[r2SCAN with spin–orbit coupling] Cs5Nb2S4Cl9 [#71], mobile electrons (remark: The electrons are so heavy that they may hop rather than move in bands, which the calculation assumes): Seebeck coefficient at 900 K (doping 1e+18 per cm³) = -739 μV/K, Seebeck coefficient at 900 K (doping 1e+19 per cm³) = -540 μV/K, Seebeck coefficient at 900 K (doping 1e+20 per cm³) = -340 μV/K, Seebeck coefficient at 900 K (doping 1e+21 per cm³) = -125 μV/K
[r2SCAN] MgNiSi2 [#11]: elastic constant (C11) = 153 GPa, elastic constant (C12) = 73.1 GPa, elastic constant (C13) = 67.2 GPa, elastic constant (C22) = 223 GPa, elastic constant (C23) = 77.2 GPa, elastic constant (C33) = 260 GPa
[HSE06, of the electrons alone, at long wavelengths] KAlSiO4 [#159]: birefringence = 0.004, refractive index = 1.516 [lab value: KAlSiO4 (kaliophilite): size of the birefringence = 0.005 (single crystal, at 589 nm), refractive index = 1.532 (at 589 nm)]
[r2SCAN+rVV10 with HSE06 band edges] GeAsSe [#12], selenium-site chlorine (remark: further charges may be stable): zero phonon line (hole capture at charge -1) = 0.56 eV, relaxation energy (hole capture at charge -1) = 0.10 eV, mean phonon energy (hole capture at charge -1) = 26 meV, classical barrier to nonradiative capture (hole capture at charge -1) = 0.53 eV, emission peak if radiative (hole capture at charge -1) = 0.46 eV, emission width at 300 K (hole capture at charge -1) = 0.18 eV